Computed values

DFT (PBEsol) predicts that ZrTe (I41md) has a volume of the conventional unit cell (8 atoms) of 188.0 Å³ and a volume per atom of 23.50 Å³.
HSE06 hybrid DFT predicts that SrZn5 (F-43m) has a cell volume (24 atoms) of 474.3 Å³.
r²SCAN+D4 predicts that Y7Te8I5 (Cm) has a volume of the unit cell of 1521 Å³ and a number of formula units Z of 2.
r2SCAN meta-GGA gives LiFe2O3 (P21) a conventional cell volume (Z = 2) of 131.8 Å³ and a volume per atom of 10.98 Å³.
r2SCAN meta-GGA gives TiCuSn (P63mc) a unit cell volume of 100.7 Å³, a number of atoms in the cell of 6 and a volume per atom of 16.79 Å³.
r²SCAN+D3(BJ)-ATM predicts that double perovskite Ca3WO6 has a unit-cell volume (20 atoms) of 254.7 Å³.
r²SCAN+rVV10 gives LiBeN (Pnma) a cell volume (Z = 4) of 103.4 Å³.
r2SCAN meta-GGA predicts that HfSn11O24 (Pmmm) has a cell volume of 437.0 Å³, a number of atoms in the cell of 36 and a volume per atom of 12.14 Å³.